DFT results

CaMg5Sn6 (C2/m), (010) surface, 21.5 Å thick layer; optPBE-vdW; WF 4.0 eV
C10H18MnN2O8 (P2_1/c), (010) surface, 2 H (out of 3 H) termination above CH (out of CH2O), H, HN, CH, HO (out of CH2O), CO, H (out of 3 H) and CO2, from the bulk band edges; r²SCAN+rVV10; surface electron affinity χ 1.4 eV